Computed values

Q: What does r2SCAN+SOC give for Ru5Pt4 [I4/mmm]?
A: The unit cell volume is 256.5 Å³ and the number of formula units Z is 2.

Q: What does rev-vdW-DF2 give for Na2MgGeS4 [No. 82]?
A: The conventional cell volume is 379.8 Å³, the number of formula units Z is 2 and the volume per atom is 23.74 Å³.

Q: What does vdW-DF3-opt1 give for GeBi2S2Te2 [No. 160]?
A: The unit cell volume (hexagonal axes, 21 atoms) is 581.9 Å³.

Q: What does SOGGA give for BaSr2InO [P4/mmm]?
A: The unit cell volume (Z = 1) is 142.9 Å³.

Task: estimate the r²SCAN result for YPtIn5 [No. 123].
Answer: volume of the unit cell 163.4 Å³ and number of atoms in the cell 7

Task: estimate the r²SCAN result for Nb2GaC MAX phase [P63/mmc].
Answer: unit-cell volume (Z = 2) 115.6 Å³ and volume per atom 14.45 Å³

Task: estimate the r²SCAN result for Sr2Pd3O8 [No. 12].
Answer: volume of the unit cell (26 atoms) 358.5 Å³

Q: What does PBE give for bismuth antimonate (BiSbO4) [No. 115]?
A: The conventional cell volume is 79.78 Å³ and the number of atoms in the cell is 6.

Task: estimate the PBEsol result for Mo4PdSi5 [P4/mmm].
Answer: conventional cell volume 137.6 Å³ and number of atoms in the cell 10

Task: estimate the LDA result for LaYSc2O6 [P-3m1].
Answer: unit-cell volume (10 atoms) 137.0 Å³ and volume per atom 13.70 Å³

Q: What does r²SCAN give for Ba2GaNbO6 [No. 225]?
A: The unit-cell volume is 524.4 Å³, the number of atoms in the cell is 40 and the volume per atom is 13.11 Å³.

Q: What does PET-OMat-S (machine-learned potential) give for Fe5Co6Al [C2/m]?
A: The volume of the unit cell is 277.5 Å³ and the number of atoms in the cell is 24.

Task: estimate the r²SCAN result for Sr2AgGaN [P21/m].
Answer: volume of the conventional unit cell (Z = 2) 242.2 Å³ and volume per atom 24.22 Å³

Q: What does r²SCAN give for Na2Li2PtO4 [No. 12]?
A: The cell volume V is 191.9 Å³ and the number of atoms in the cell is 18.

Q: What does PBEsol give for Ru2Ni [No. 164]?
A: The volume of the conventional unit cell (3 atoms) is 37.73 Å³.

Q: What does r²SCAN give for SrTa3O4 [No. 57]?
A: The unit cell volume (64 atoms) is 901.8 Å³.